Calculated properties

ordered Ge0.5Si0.5C (R3m, #160), under biaxial strain of +2.4% in the (0001) plane; DFT (PBEsol); longitudinal speed of sound in a polycrystal: 8.883 km/s; transverse speed of sound in a polycrystal: 5.724 km/s; elastic Debye temperature: 815.7 K
calcium–phosphorus complex in 8 nm thick Al2Ga18In16N36; HSE06 multiphonon and radiative capture coefficients in Shockley-Read-Hall statistics; log10 of the SRH lifetime: -6.95 s